Task: estimate the DD-RSH-CAM, as a correction to r2SCAN+rVV10 result for the (001) SbSe₂ surface (C2/m).
Answer: surface ionisation energy by DD-RSH-CAM 4.76 eV and surface electron affinity by DD-RSH-CAM 3.90 eV